| Compound | Symmetry | Case | Functional | Lowest zone-centre optic mode frequency (negative when imaginary) [cm⁻¹] |
|---|---|---|---|---|
| In2Ga2As3Sb | P3m1 | at 1 GPa | PBEsol | 25.77 |
| B19 TiPd | Pmma | - | r2SCAN | 80.31 |
| CdZn$_3$Se$_4$ | R3m, rhombohedral | - | HSE06 | 35.53 |
| InGaSe2I2 | Cm | -1.5% biaxial strain in the (010) plane | PET-OMat-S+D3(BJ) (machine-learned potential) | 22.37 |